Calculated properties

Al8Se5S3 [Pm, #6] by PBE+D3(BJ) → unit-cell volume 375.5 Å³, number of atoms in the cell 16, volume per atom 23.47 Å³
palladium phosphide (PdP4) [C2/c, #15] by r2SCAN → volume of the unit cell 346.2 Å³, number of formula units Z 4
gallium oxide (Ga2O3) [R-3, #148] by PET-OMat-S+D3(BJ) (machine-learned potential) → unit cell volume (hexagonal axes) 312.0 Å³, number of atoms in the cell 30
Cd3S2Se [P-3m1, #164] by PBEsol → conventional cell volume (6 atoms) 123.1 Å³, volume per atom 20.51 Å³
barium tungsten rhenium oxide (Ba2WRe2O12) [P-1, #2] by r2SCAN → volume of the unit cell 617.1 Å³, number of formula units Z 2, volume per atom 18.15 Å³
hafnium titanium nitride (HfTiN2) [Cm, #8] by SevenNet-0 (machine-learned potential) → unit cell volume 257.9 Å³, number of formula units Z 6
TlAsO4 [I41/a] by r2SCAN+rVV10 → cell volume V 278.9 Å³, number of formula units Z 4
intermetallic YPt5Al2 [I4/mmm, #139] by PET-OMat-S (machine-learned potential) → cell volume V 257.1 Å³, number of atoms in the cell 16